DFT results

crystal; space group; system; functional; result
ordered AuIn0.5Ga1.5; #115; -; r2SCAN; "colour parameter L* 86; CIE a* -1; CIELAB b* -6; chroma C* 6"
LaScPt2Cu; I-4m2; -; r2SCAN; "La-5d N(E_F) per eV per La atom 0.66; La-4f N(E_F) per eV per La atom 0.069; Sc-3d N(E_F) per eV per Sc atom 0.60; Pt-5d N(E_F) per eV per Pt atom 0.12; Cu-3d N(E_F) per eV per Cu atom 0.075"
NbMoO4; #65; (010) face; r2SCAN+U+rVV10; "surface electron affinity (semilocal DFT) 4.63 eV; E_vac − E_VBM (semilocal DFT) 5.43 eV"
LiNiBeSi; F-43m; -; r2SCAN; "lowest principal value of ρ_e-ph at 300 K from the r2SCAN functional 8.22 μΩ cm; resistivity anisotropy ρ_max/ρ_min (r2SCAN) 1.00; ρ_ph(77 K) from Ziman's formula with r2SCAN 0.69 μΩ cm; temperature coefficient of the phonon-limited resistivity at 300 K in r2SCAN 0.422 % per K; electron transport lifetime τ_tr at 300 K (Drude model, r2SCAN) 11.5 fs; intraband plasma energy at the r2SCAN level 7.20 eV"